With r2SCAN+D3(BJ)-ATM, we obtain for HfPdCu (I4mm) a unit cell volume (Z = 2) of 94.63 Å³ and a volume per atom of 15.77 Å³.